First-principles data

CuNiTe2 (space group P3m1)
functional: the learned potential PET-OMATPES, at its own relaxed structure and not DFT's
volume V after geometry optimisation with a machine-learned force field: 23.23 Å³ per atom
MLIP formation energy (MLIP-relaxed structures): -0.119 eV/atom
formation energy with respect to competing phases, with relaxations and energies from the same ML interatomic potential: 64 meV per atom